We ran r2SCAN on a MnFe$_{2}$Co$_{3}$(10$\bar{1}$2) slab [P$\bar{3}$m1] (slab: large) and found that its adsorption energy of H2O by r2SCAN is -0.59 eV, its adsorption energy of NH3 by r2SCAN is -0.91 eV and its adsorption energy of H2O less that of NH3 by r2SCAN is 0.32 eV. We ran r2SCAN on a ScAg$_{2}$In(110) slab [Fm$\bar{3}$m] and found that its adsorption energy of H2O by r2SCAN is -1.10 eV, its adsorption energy of NH3 by r2SCAN is -1.33 eV and its adsorption energy of H2O less that of NH3 by r2SCAN is 0.228 eV.